InP(110) contacted by Zr | r2SCAN with HSE06 band edges (remark: this method failed a lab check: a barrier's change between two contacts on one III–V crystal; this method failed a lab check: a barrier's change between two nitrides or other such compounds on Si or Ge) | electron barrier: 0.30 eV | hole barrier: 1.04 eV